YMnFeSi₂ (I4̄m2)
functional: SevenNet-l3i5 (machine-learned potential)
conventional cell volume (10 atoms): 154.7 Å³

ThCr2Si2-type BaRu₂As₂
functional: DFT-r2SCAN
unit-cell volume: 214.7 Å³
number of atoms in the cell: 10
volume per atom: 21.47 Å³

Na3AuTe2 (I4132)
functional: MACE-MPA-0 (machine-learned potential)
unit cell volume (48 atoms): 1491 Å³
volume per atom: 31.07 Å³

Ba2SrAl2SnS9 (P-3m1)
functional: DFT-PBEsol
unit cell volume (Z = 1): 333.8 Å³
volume per atom: 22.25 Å³

BaLaAgS₃ (Cmcm)
functional: r2SCAN+rVV10
unit cell volume: 621.1 Å³
number of formula units Z: 4

GaAl₃B₂N₆ (Cm)
functional: DFT-PBE
unit cell volume (24 atoms): 240.5 Å³

Ba₂SiVS₆ (P3̄m1)
functional: PET-OMat-S (machine-learned potential)
cell volume V (10 atoms): 227.2 Å³

Ti₂NbCN₂ (R3m)
functional: DFT-r2SCAN
volume of the unit cell (hexagonal axes): 362.5 Å³
number of atoms in the cell: 36

Y₂HfN₃ (I4/mmm)
functional: DFT-r2SCAN
unit cell volume (Z = 2): 161.7 Å³

Pt3CoGeSi3 (Pm)
functional: DFT-PBEsol
volume of the unit cell (8 atoms): 114.4 Å³

Sr₂Pb₂Cu₂RuO₈Cl (P4/mmm)
functional: DFT-r2SCAN
unit cell volume: 230.1 Å³
number of formula units Z: 1

lithium bismuthide (Cmcm)
functional: DFT-r2SCAN
conventional cell volume (Z = 4): 333.7 Å³